DFT results

Formula  Symmetry  Theory  Mean atomic volume [Å³ per atom]
Be₃Zn₅S₅Se₃  #156  PBEsol  18.5
TaSe2S  Cmcm  r2SCAN+rVV10  20.8
strontium palladium antimonide Sr₂Pd₃Sb₃  #71  r2SCAN+rVV10  24.6
V₆O₇F₅  #6  r2SCAN+U  10.7
TiAsSe  #71  r²SCAN  18.0
intermetallic KCdIn₆  #123  r²SCAN  29.4
Sr2Ni4Mg5Zn  Cmmm  PET-OMat-S (machine-learned potential)  20.1
intermetallic CaIn₂Bi  #129  r2SCAN+rVV10  29.9
WMoVCrC₂  #99  optB88-vdW  11.2
Ca4AuGa  C2/c  r²SCAN  30.9
K₂Cu(C₂O₄)₂·4H₂O  #14  r2SCAN+rVV10  10.4
intermetallic AgAl₇  #10  optB88-vdW  16.8
potassium sodium neptunium fluoride K₂NaNpF₆  #14  r²SCAN  17.4
Cu₈Cd₃ZrSn₄Te₈Se₈  #44  r2SCAN+rVV10  27.1
francium rubidium chromium fluoride Fr₂RbCrF₆  #225  r2SCAN+U  19.9
barium manganese fluoride BaMnF₆  #148  r2SCAN+U  14.7